Calculations on La2CuN in Cmcm with r²SCAN yield a minimum Cu–Cu interatomic distance of 2.45 Å and a minimum lanthanum–nitrogen bond distance d_min of 2.45 Å.
With r²SCAN, we obtain for Cr3PdPt12 in P4/mmm, #123 an average net Bader charge per Cr atom of 1.20 e, an average net Bader charge per Pd atom of 0.16 e and an average net Bader charge per Pt atom of -0.31 e.
In experiments on Cd(OH)2 (P-3m1), the refractive index is 1.802 (at 589 nm, in the basal plane). With r2SCAN shifted to the HSE06 gap, we obtain for Cd(OH)2 (cadmium dihydroxide) in Cm, #8 a refractive index in the long-wavelength limit of 1.74, a high-frequency relative permittivity of 3.03, a n at 589 nm of 1.77, a birefringence in the long-wavelength limit of 0.011, a double refraction for 589 nm light of 0.013 and a Vd of 35.
With rVV10, we obtain for Mo4STe7 in P3m1 a lattice parameter a of 3.549 Å, a c-axis length of 27.99 Å, a density of 7.119 g/cc and an average nearest-neighbor distance ⟨dNN⟩ of 2.715 Å.